Calculated properties

CsCO2F [P21/m, monoclinic]; r2SCAN shifted to the HSE06 gap; long-wavelength index of refraction: 1.45; optical permittivity ε_opt: 2.10; refractive index at a wavelength of 589 nm: 1.46; birefringence in the long-wavelength limit: 0.140; 589 nm birefringence: 0.147; Abbe's number: 71
VW2Cr3 [P4/mmm, tetragonal]; DFT (r2SCAN); rigidity modulus: 115 GPa; Young's modulus: 297 GPa; lateral contraction ratio ν: 0.28; crystallographic density D_x: 11.9 g/cc; bulk modulus of elasticity: 229 GPa; A^U: 0.49
La4RuAg [F-43m]; DFT (r2SCAN); R at λ = 450 nm: 55 %; R at λ = 550 nm: 59 %; R at λ = 633 nm: 60 %; R at λ = 650 nm: 61 %
Ta2PdSe2S4 [C2/m, monoclinic], electron carriers; r2SCAN with spin–orbit coupling (remark: The undoped crystal's own electrons and holes change the coefficient by 10 μV/K or more up to 10²¹ per cm³ at 300 K, up to 10²¹ at 600 K and up to 10²¹ at 900 K, and the second set's often at heavier doping and lower temperature too. Those values hang on the overlap, and on giving electrons and holes the same relaxation time. r2SCAN can close a real gap. HSE06 gives these bands no gap); Seebeck coefficient (1e+18 cm⁻³ doping, 900 K): -21 μV/K; Seebeck coefficient (1e+19 cm⁻³ doping, 900 K): -21 μV/K; Seebeck coefficient (1e+20 cm⁻³ doping, 900 K): -21 μV/K; Seebeck coefficient (1e+21 cm⁻³ doping, 900 K): -17 μV/K
amorphous Al0.6Ca0.4O0.762N0.359; r2SCAN with HSE06's shift (remark: a learned potential made the glass); computed Tauc gap: 4.205 eV; refractive index (633 nm): 1.858
MgAgInSe3 [Cm]; DFT (r2SCAN); CBM effective mass: 0.13 mₑ
amorphous (SnO2)0.77(GeO2)0.23; r2SCAN+rVV10 (remark: a learned potential made the glass); harmonic lattice specific heat C_V at 100 K: 0.164 J g⁻¹ K⁻¹; harmonic lattice specific heat C_V at 150 K: 0.245 J g⁻¹ K⁻¹; harmonic lattice specific heat C_V at 200 K: 0.309 J g⁻¹ K⁻¹; harmonic lattice specific heat C_V at 250 K: 0.359 J g⁻¹ K⁻¹; harmonic lattice specific heat C_V at room temperature: 0.395 J g⁻¹ K⁻¹; harmonic lattice specific heat C_V at 400 K: 0.444 J g⁻¹ K⁻¹
Na3SbO(PO4)2 [P212121, orthorhombic]; hybrid DFT (HSE06); computed VBM–CBM gap: 4.81 eV
SrAuSi3 [I4mm, tetragonal]; DFT (r2SCAN); unscreened plasma energy ħω_pl: 5.1 eV; root-mean-square Fermi velocity: 0.90 ×10⁶ m/s; spin-summed density of states at the Fermi energy: 0.24 per eV per atom; electron-phonon coupling strength: 0.50; λ_tr: 0.54; phonon energy at which the cumulative transport electron-phonon coupling reaches half its total: 18 meV
MnTiO3(0001)/SnTe(111) interface; r2SCAN+rVV10; separation work: 0.57 J/m^2; smallest cross-interface atomic separation: 2.36 Å; interface dipole potential step ΔV: -0.80 eV
TaMo3 [Immm, orthorhombic]; PBEsol with spin–orbit coupling; phonon cutoff energy: 33 meV
C8H8CuN10O4 [P21/c, monoclinic]; r2SCAN+rVV10; main component V_zz of the EFG tensor at Cu: -10.4 ×10²¹ V/m²; Cu quadrupolar asymmetry parameter η_Q: 0.09; modulus of the copper nuclear quadrupole coupling e²Qq/h: 55.5 MHz; position of the highest-frequency peak in the copper NQR spectrum: 27.8 MHz
amorphous Al25Hf12.5O62.5 (at.%), S incorporated on the Al site; hybrid DFT (HSE06) (remark: this method missed its lab check; a learned potential made the glass; only 2 of 6 sites gave a value); standard deviation over sites of the vertical charge transition level above the VBM, charge +1 to +2: 0.19 eV
full-Heusler Fe2TiGe [Fm-3m, cubic]; DFT (r2SCAN); rigidity modulus: 149 GPa; Young's modulus: 368 GPa
CdSnP14 [Pnma]; DFT (r2SCAN); mean Cd Bader volume: 22.1 Å3; mean Sn Bader volume: 28.7 Å3; mean P Bader volume: 22.1 Å3
Ba2BiO4 [P1, triclinic], F incorporated on the O sublattice, lattice site 1a (0.63 0.63 0.18), growth environment most favourable for its incorporation; r2SCAN with HSE06 band edges (remark: further charges may be stable); energy of formation for net charge +1 with the electron chemical potential at the VBM: 0.23 eV; energy of formation for net charge -1 with the electron chemical potential at the VBM: 1.48 eV
Nb8W [I4/mmm]; DFT (r2SCAN); Drude plasma frequency: 7.27 eV; Fermi-surface rms average of v_F: 5.34 ×10⁵ m/s; product of electrical resistivity ρ and carrier mean free path λ: 5.36 ×10⁻¹⁶ Ω m²; plasma frequency along the direction where it is lowest: 6.82 eV; highest plasma frequency ω_p in any direction: 8.08 eV; resistivity–mean free path product along the best axis: 4.30 ×10⁻¹⁶ Ω m²
chalcopyrite BeGeP2, interstitial H atom; r2SCAN with HSE06 band edges; zero-phonon energy for hole capture at a centre of charge -1: 1.12 eV; E_rel (h⁺ capture at q = -1): 0.43 eV; ⟨ħω⟩ (h⁺ capture, initial q = -1): 35 meV; lower limit on the Huang–Rhys factor for hole capture by a center of charge -1: 12.2; ΔE_b (classical, nonradiative hole capture, q = -1): 0.28 eV; emission peak energy for radiative hole capture in charge state -1: 0.69 eV
ludwigite-type Cu2FeO2(BO3); r2SCAN+U; volume per atom: 9.9 A^3/atom
RbCdB3O6 [C2/c]; DFT (r2SCAN); C11: 98.3 GPa; C12: 47.7 GPa; C13: 29.3 GPa; C22: 91.9 GPa; C23: 25.2 GPa; C33: 49.1 GPa
L12 TiNi3 [Pm-3m, cubic]; DFT (PBEsol); lowest zone-center optical phonon frequency (negative if imaginary): 204.8 cm^-1
SiO2(101) [P41212]/hexagonal GaN(11-20) interface, lattice match 2; r2SCAN+rVV10; smallest cross-interface atomic separation: 1.75 Å
bct ErRh4B4; DFT (r2SCAN); mean Er Bader volume: 13.7 Å3; mean Rh Bader volume: 14.8 Å3; mean B Bader volume: 7.7 Å3
VFeRuIr [Pmmm]; r2SCAN with spin–orbit coupling; magnetocrystalline anisotropy constant: 1.77 MJ/m³; magnetocrystalline anisotropy energy: 0.58 meV per magnetic atom